Computed values

When Ir₃CeSi₂ (Imma) is calculated with DFT (r2SCAN), the states at Fermi level with spin-orbit coupling is 0.53 per eV per atom.
When NbPd6Al (P4/mmm) is calculated with DFT (r2SCAN), the energy of formation is -0.56 eV per atom.
When the (100) surface plane of CoU (I2₁3) (Co-terminated, with U beneath) is calculated with DFT (r2SCAN), the work function is 4.14 eV.
We ran DFT (r2SCAN) on Sr2Ir2CuSi3 (Amm2) and found that its nearest neighbours (Cu–Si) is 2.39 Å, its nearest neighbours (Ir–Si) is 2.41 Å, its nearest neighbours (Sr–Si) is 3.14 Å and its nearest neighbours (Sr–Cu) is 3.15 Å.
When CoPb₂PO₆ (Fm3̄m) is calculated with MACE-MPA-0 (machine-learned potential) (remark: without LO-TO splitting), the top optical phonon is 703 cm⁻¹.
When lithium substituting for strontium (Li_Sr) in Al₄SrO₇ (C2/c) is calculated with r2SCAN with HSE06 band edges (remark: further charges may be stable), the emission width at 300 K (electron capture at charge 0) is 0.81 eV.
We ran DFT (LDA) on the (101̄1) surface plane of Cu₂YMg₄ (R3̄m) (8.1 Å thick film) and found that its density of states within about 0.2 eV of the Fermi level is 0.624 states/eV per atom.
When monoclinic TaS₃ (P2₁/m) is calculated with DFT (r2SCAN), the least plasma energy over polarisations is 0.58 eV, the ratio of the second-greatest to the greatest of the three principal plasma energies is 0.25, the share of sunlight that a flat surface absorbs is 64 %, the transmittance of daylight through a film 10 nm thick is 29 %, the plasmonic quality −ε1/ε2 at 633 nm is 0.00 and the reflectance at 633 nm is 36 %.